First-principles data

CrSb3Se4S4 (C2/m) / rev-vdW-DF2 (remark: another spin order may be lower) / total magnetic moment 1.66 μB/formula unit
Mn$_5$HgS$_4$Se$_2$ (P3m1) / DFT (r2SCAN) (remark: another spin order may be lower) / total spin moment 25.00 μB/formula unit
HgAlF$_4$ (P-1) / DFT (r2SCAN) / total magnetic moment per formula unit 0.00 μB
Ni$_{11}$O$_{10}$ (P-3m1) / DFT (r2SCAN) / total magnetic moment per formula unit 0.00 μB
calcite-type FeCO$_3$ / revTPSS (remark: other calculations of this phase find no net moment) / net magnetic moment 4.0 μB/formula unit
CoNi$_2$Sn (P4/mmm) / vdW-DF-C09 (remark: another spin order may be lower) / total spin moment per formula unit 1.09 μB
Ba5Cr2BiO10 (I4/mmm) / DFT (r2SCAN) (remark: another spin order may be lower) / magnetic moment 5.00 μB/formula unit
Rb$_4$IrO$_4$ (I4/m) / DFT (r2SCAN) / total magnetic moment 0.00 μB per formula unit
AsNi2GaO6 (R3) / DFT (r2SCAN) / total magnetic moment 0.00 μB/formula unit
LiGaS$_2$ (Pna2$_1$) / hybrid DFT (HSE06) / total magnetic moment 0.00 μB per formula unit
Ag2BeSnS4 (I-4) / r2SCAN+rVV10 / magnetic moment 0.00 μB per formula unit
TaOs2 (Fd-3m) / DFT (PBE) / total magnetic moment per formula unit 0.00 μB